{"compound": "La2Co2Sn2C", "space_group": "#12", "method": "DFT-r2SCAN", "modulus of rigidity (G) [GPa]": 39.0, "E-modulus [GPa]": 102, "Poisson's ratio": 0.30, "crystallographic density Dx [g/cm3]": 7.39, "bulk modulus B [GPa]": 83.0, "universal anisotropic index": 0.44}
{"compound": "manganese distannide", "space_group": "#140", "system": "(110) face, outermost layer 2 Sn, subsurface Sn and, on the other side, outermost layer Sn, subsurface 2 Mn", "method": "DFT-r2SCAN", "γ_avg [J/m^2]": 0.68, "isotropic part of the mean tensile surface stress [N/m]": 0.5}
{"compound": "YSc2MgRh4", "space_group": "#166", "method": "DFT-r2SCAN", "EFG Vzz (Y) [×10²¹ V/m²]": 1.16, "Y quadrupolar asymmetry parameter ηQ": 0.00, "EFG Vzz (Sc) [×10²¹ V/m²]": 0.54, "Sc quadrupolar asymmetry parameter ηQ": 0.00, "size of the Sc NMR quadrupolar coupling CQ [MHz]": 2.89, "max. NQR freq. (Sc) [MHz]": 0.620}
{"compound": "C18H30O2", "space_group": "#2", "method": "r2SCAN+rVV10", "mean Bader basin volume V_Bader of C [Å3]": 8.8, "mean Bader basin volume V_Bader of H [Å3]": 6.7, "mean Bader basin volume V_Bader of O [Å3]": 13.6}
{"compound": "Hf2IrPt", "space_group": "#63", "method": "DFT-r2SCAN", "orbital-resolved DOS at EF for Hf 5d (eV⁻¹ per Hf atom)": 0.53, "orbital-resolved DOS at EF for Ir 5d (eV⁻¹ per Ir atom)": 0.22, "orbital-resolved DOS at EF for Pt 5d (eV⁻¹ per Pt atom)": 0.20}
{"compound": "Pr2USe5", "space_group": "#62", "method": "r2SCAN+rVV10", "minimum U–Se interatomic distance [Å]": 2.79, "minimum Pr–Se interatomic distance [Å]": 3.04}
{"compound": "Ag2SnSeS2", "space_group": "#36", "method": "DFT-r2SCAN", "crystallographic density Dx [g/cm3]": 5.16, "energy relative to competing phases [meV/atom]": 13, "cohesion energy [eV/atom]": 3.20}
{"compound": "MgNiCo5O12", "space_group": "#1", "method": "r2SCAN+U+rVV10", "Pugh ratio (K/G)": 1.74, "speed of sound (longitudinal) [km/s]": 5.87, "shear wave velocity [km/s]": 3.35, "average acoustic velocity [km/s]": 3.72, "θD [K]": 519, "κL,min [W m-1 K-1]": 1.5}
{"compound": "Ir3Te2Se6", "space_group": "#148", "system": "193Ir Mössbauer spectroscopy", "method": "DFT-r2SCAN", "Ir isomer shift relative to Ir metal [mm/s]": -0.85}
{"compound": "HfCrSi", "space_group": "#189", "method": "DFT-r2SCAN", "reflectance (λ = 450 nm) [%]": 48, "reflectance (λ = 550 nm) [%]": 51, "reflectance (λ = 633 nm) [%]": 53, "reflectance (λ = 650 nm) [%]": 54}
{"compound": "HfTaAl6", "space_group": "P4/mmm", "method": "DFT-r2SCAN", "ε2^inter(3 eV)": 29, "ε2^inter(5 eV)": 13}
{"compound": "Mg5Au4Ga", "space_group": "#123", "method": "DFT-r2SCAN", "orbital-resolved DOS at EF for Au 5d (eV⁻¹ per Au atom)": 0.048, "orbital-resolved DOS at EF for Ga 4s (eV⁻¹ per Ga atom)": 0.10, "orbital-resolved DOS at EF for Ga 4p (eV⁻¹ per Ga atom)": 0.47}
{"compound": "C12H10CuN4O4", "space_group": "P21/c", "method": "r2SCAN+rVV10", "average volume per atom [Å^3/atom]": 10}
{"compound": "Nb2Fe", "space_group": "#139", "system": "(100) face, thickness t = 4.7 Å", "method": "DFT-PBEsol", "total magnetic moment per atom [μB per atom]": 0.5}
{"compound": "indium tellurate", "space_group": "#149", "system": "temperature: 300", "method": "Boltzmann equation in PET-MAD, on a structure that the potential relaxed and DFT didn't", "coherence (tunnelling) conductivity normalised to total κL at 300 K (BTE, MLIP force constants) [%]": 1.83, "MLIP-BTE ratio of four-phonon to total scattering for heat-conducting modes at T = 300 K [%]": 3.8, "thermal-conductivity-weighted median phonon mean free path at 300 K from the BTE with a machine-learning interatomic potential [nm]": 50.7, "a-axis lattice thermal conductivity at 300 K (BTE, machine-learned potential) [W m-1 K-1]": 10.11, "BTE-calculated LTC along the b axis at 300 K using a machine-learning force field (MLFF) [W m-1 K-1]": 10.11, "κph ∥ c (300 K, BTE, ML potential) [W m-1 K-1]": 8.86}
{"compound": "Rh3Pt4", "space_group": "Immm", "system": "+2.4% uniaxial strain along [001], other dimensions held", "method": "DFT-r2SCAN", "calculated electronic band gap [eV]": 0.0}